Calculated properties

crystal  method  remark  result
amorphous Si59Al33Li8 oxide  r²SCAN+rVV10  a learned potential made the glass; the cells have voids  harmonic c$_{V}$ at 100 K 0.268 J g⁻¹ K⁻¹; harmonic c$_{V}$ at 150 K 0.432 J g⁻¹ K⁻¹; harmonic c$_{V}$ at 200 K 0.570 J g⁻¹ K⁻¹; harmonic c$_{V}$ at 250 K 0.684 J g⁻¹ K⁻¹; harmonic c$_{V}$ at 300 K 0.779 J g⁻¹ K⁻¹; harmonic c$_{V}$ at 400 K 0.920 J g⁻¹ K⁻¹
amorphous Al$_{0.78}$Si$_{0.17}$Sr$_{0.05}$O$_{1.56}$  r²SCAN+rVV10  a learned potential made the glass  harmonic c$_{V}$ at 100 K 0.231 J g⁻¹ K⁻¹; harmonic c$_{V}$ at 150 K 0.391 J g⁻¹ K⁻¹; harmonic c$_{V}$ at 200 K 0.530 J g⁻¹ K⁻¹; harmonic c$_{V}$ at 250 K 0.646 J g⁻¹ K⁻¹; harmonic c$_{V}$ at 300 K 0.739 J g⁻¹ K⁻¹; harmonic c$_{V}$ at 400 K 0.870 J g⁻¹ K⁻¹
amorphous In$_{0.53}$Ga$_{0.21}$Zn$_{0.16}$Sn$_{0.1}$O$_{1.47}$  r²SCAN+rVV10  a learned potential made the glass  harmonic c$_{V}$ at 500 K 0.460 J g⁻¹ K⁻¹; harmonic c$_{V}$ at 600 K 0.473 J g⁻¹ K⁻¹
amorphous Hf$_{0.9}$Al$_{0.05}$La$_{0.05}$O$_{1.95}$  r²SCAN+rVV10  a learned potential made the glass  harmonic c$_{V}$ at 100 K 0.118 J g⁻¹ K⁻¹; harmonic c$_{V}$ at 150 K 0.175 J g⁻¹ K⁻¹; harmonic c$_{V}$ at 200 K 0.220 J g⁻¹ K⁻¹; harmonic c$_{V}$ at 250 K 0.254 J g⁻¹ K⁻¹; harmonic c$_{V}$ at 300 K 0.278 J g⁻¹ K⁻¹; harmonic c$_{V}$ at 400 K 0.310 J g⁻¹ K⁻¹